Computed values

Q: What does linear response in r²SCAN give for Nd₃Th (R3̄m)?
A: The total EPC strength is 1.11.